Calculated properties

- intermetallic Co4RuNi (space group P-6m2): MS-B86bl cell volume (6 atoms) 67.42 Å³
- Nb3Ni2 (space group I4/mmm): DFT-r2SCAN cell volume (10 atoms) 150.9 Å³
- PbSiO4 (space group Cmmm): DFT-r2SCAN cell volume (Z = 2) 129.0 Å³, volume per atom 10.75 Å³
- Ti3C2Sn MAX phase (space group P63/mmc): DFT-PBEsol cell volume 155.7 Å³, number of atoms in the cell 12
- intermetallic Fe3Ir (space group P63/mmc): SevenNet-0 (machine-learned potential) cell volume 96.55 Å³, number of formula units Z 2
- hafnium titanium sulfide (HfTi2S6) (space group C2/m): DFT-r2SCAN cell volume 376.8 Å³, number of formula units Z 2
- sodium gold oxide (NaAu3O4) (space group P21/c): DFT-r2SCAN cell volume (Z = 2) 229.0 Å³
- strontium zinc fluoride (SrZnF4) (space group P4/mmm): DFT-PBEsol cell volume (Z = 1) 78.04 Å³
- strontium lutetium platinum oxide (SrLu2PtO5) (space group P4/mbm): r²SCAN+rVV10 cell volume (18 atoms) 232.2 Å³
- intermetallic BaPdLiZn (space group R3m): PET-OMat-S (machine-learned potential) cell volume (hexagonal axes) 301.6 Å³, number of atoms in the cell 12
- wurtzite beryllium selenide: DFT-PBEsol cell volume (Z = 2) 67.30 Å³
- NiTa2O6 (space group P42/mnm): DFT-PBEsol cell volume (Z = 2) 201.5 Å³, volume per atom 11.19 Å³